DFT results

Crystal; Symmetry; Theory; Remark; Result
Ag2ScInS4; P2221; HSE; -; "cell volume 393.7 Å³; number of atoms in the cell 16"
rhombohedral ordered WSe0.25S1.75; R3m; PET-MAD-S 1.6+D3(BJ) (machine-learned potential); -; "cell volume (hexagonal axes) 655.0 Å³; number of atoms in the cell 36"
orthorhombic Al4 Ba1 Ca1 Se4 Te4; C222; MACE-MPA-0 (machine-learned potential); -; "cell volume 894.7 Å³; number of formula units Z 2; volume per atom 31.95 Å³"
YGaAl2N4; P2/m; GGA-PBEsol; -; "cell volume 81.14 Å³; number of formula units Z 1"
cubic Fe3 Pt1; Pm-3m; LDA; doubtful; cell volume (4 atoms) 43.90 Å³
orthorhombic B1 Ru2 V1; Cmce; r²SCAN; -; "cell volume (64 atoms) 732.8 Å³; volume per atom 11.45 Å³"
HgGa2Se2Te2; C2; HSE; -; cell volume (Z = 2) 413.9 Å³
orthorhombic Ag1 Cs3 Ge4; Pmmn; r²SCAN+rVV10; -; "cell volume (Z = 2) 572.3 Å³; volume per atom 35.77 Å³"
tetragonal Ca1 Li2 Se4 Sn1; I-42m; r²SCAN; -; "cell volume 397.3 Å³; number of atoms in the cell 16; volume per atom 24.83 Å³"
hexagonal Cl2 Mo1 P2 Ta1; P-6m2; vdW-DF; -; cell volume (6 atoms) 117.8 Å³
tetragonal Al2 As3 N1 Sc2; I4/mmm; PBEsol+SOC; -; "cell volume 274.4 Å³; number of atoms in the cell 16"
monoclinic hafnium monoboride; P2_1/m; MACE-MPA-0 (machine-learned potential); -; "cell volume (4 atoms) 50.91 Å³; volume per atom 12.73 Å³"
orthorhombic ordered Ba0.75Sr0.25O; Cmmm; GGA-PBEsol; -; "cell volume (16 atoms) 315.7 Å³; volume per atom 19.73 Å³"
monoclinic C3 Ge1 Pb1 Si2 Sn1; Cm; r²SCAN+SOC; -; "cell volume 253.1 Å³; number of formula units Z 2"
Al2BiSb2; Pmn21; r²SCAN; -; cell volume (60 atoms) 1884 Å³
MgPd6In; P4/mmm; HSE; -; cell volume (8 atoms) 125.4 Å³
ZnGeTe2; R-3m; PET-MAD-S 1.6 (machine-learned potential); -; "cell volume (hexagonal axes) 299.6 Å³; number of atoms in the cell 12; volume per atom 24.97 Å³"
Sc3CuB; R-3c; GGA-PBE; -; cell volume (hexagonal axes, Z = 6) 574.8 Å³
hexagonal O9 Rb2 Si4; P6_3/m; r²SCAN; -; "cell volume (30 atoms) 376.2 Å³; volume per atom 12.54 Å³"
triclinic Nb5 Pt1; P-1; SevenNet-0 (machine-learned potential); -; "cell volume 107.0 Å³; number of atoms in the cell 6; volume per atom 17.83 Å³"
tetragonal Br1 Cd1 Cl2 Cs1; P4/mmm; GGA-PBEsol; -; "cell volume 149.2 Å³; number of atoms in the cell 5; volume per atom 29.84 Å³"
monoclinic C2 Hf2 N1 Zr1; P2/m; GGA-PBEsol; -; cell volume (12 atoms) 145.2 Å³
monoclinic Co1 Cr2 O5; C2/c; GGA-PBE; -; "cell volume 306.2 Å³; number of atoms in the cell 32"
trigonal N4 Ru2 Ti1 V1; P3m1; PET-OMat-S (machine-learned potential); -; "cell volume (8 atoms) 78.48 Å³; volume per atom 9.810 Å³"
hexagonal Ba2 F7 La1; P6_3/mmc; r²SCAN; -; "cell volume (20 atoms) 344.2 Å³; volume per atom 17.21 Å³"
monoclinic titanium monoxide; -; r²SCAN; -; cell volume (20 atoms) 214.0 Å³
NbWAl10; P312; GGA-PBEsol; -; "cell volume 186.8 Å³; number of formula units Z 1"
hexagonal Pb1 Zr3; P6_3/mmc; GGA-PBEsol; -; cell volume (Z = 2) 176.4 Å³
rhombohedral Al3 Ga4 P3 Sb4; R3m; GGA-PBEsol; -; cell volume (hexagonal axes, 42 atoms) 1053 Å³
monoclinic Al1 Cl8 Cu2 Ga1; C2; r²SCAN; -; "cell volume 601.0 Å³; number of formula units Z 2; volume per atom 25.04 Å³"
rhombohedral Mo1 N5 Ti4; R-3m; GFN1-xTB (tight binding); -; "cell volume (hexagonal axes) 287.5 Å³; number of formula units Z 3"
ZnCdSSe; Cm; GGA-PBEsol; -; "cell volume 375.4 Å³; number of formula units Z 4; volume per atom 23.46 Å³"